Calculations on SiGe (Imm2) with PBEsol yield a shear modulus (Hill average) of 40.51 GPa, a Young's modulus (Hill average) of 102.7 GPa, a Poisson's ratio (Hill average) of 0.268, a Vickers hardness (empirical estimate) of 6.117 GPa, a longitudinal speed of sound in a polycrystal of 5.860 km/s and a transverse speed of sound in a polycrystal of 3.300 km/s.